Formula; Space group; Method; Remark; Result
amorphous zirconium-titanium-molybdenum-silicon (45 at.% Zr, 20 at.% Ti, 6 at.% Mo and 29 at.% Si); -; DFT (r2SCAN); a learned potential made the glass; "density of states at the Fermi level 0.80 per eV per atom; bare Sommerfeld coefficient 2.3 ×10⁻⁴ k_B/K per atom"
a-Zr7Cu3; -; DFT (r2SCAN); a learned potential made the glass; "density of states at the Fermi level 0.97 per eV per atom; bare Sommerfeld coefficient 2.8 ×10⁻⁴ k_B/K per atom"
SmTl; P4/mmm, no. 123; DFT (r2SCAN); 4f levels left out; "density of states at the Fermi level 0.58 per eV per atom; band-structure Sommerfeld coefficient γ_band 2.72 mJ/(mol K²); density 10.48 g/cc; net moment of the non-4f electrons 0.00 μB per formula unit; DOS at the Fermi level (SOC included) 0.56 per eV per atom"
Fr2NaYbAt6; Fm-3m, no. 225; r2SCAN+rVV10; -; "density of states at the Fermi level 0.93 per eV per atom; band-structure Sommerfeld coefficient γ_band 22.0 mJ/(mol K²); density 6.59 g/cc; ΔHf (incl. SOC) -1.240 eV/atom; DOS at the Fermi level (SOC included) 1.09 per eV per atom"
a-Cu3Y; -; DFT (r2SCAN); a learned potential made the glass; "density of states at the Fermi level 0.49 per eV per atom; bare Sommerfeld coefficient 1.3 ×10⁻⁴ k_B/K per atom"
amorphous Zr78Nb22; -; DFT (r2SCAN); a learned potential made the glass; "density of states at the Fermi level 1.1 per eV per atom; bare Sommerfeld coefficient 3.2 ×10⁻⁴ k_B/K per atom"
non-crystalline nickel-iridium-silicon-nitrogen (53 at.% Ni, 29 at.% Ir, 5 at.% Si and 13 at.% N); -; DFT (r2SCAN); a learned potential made the glass; "density of states at the Fermi level 0.97 per eV per atom; bare Sommerfeld coefficient 2.8 ×10⁻⁴ k_B/K per atom"
SrCo3Pd4O12; Im-3, no. 204; r2SCAN+U; -; "density of states at the Fermi level 0.35 per eV per atom; band-structure Sommerfeld coefficient γ_band 16.8 mJ/(mol K²); density 6.85 g/cc"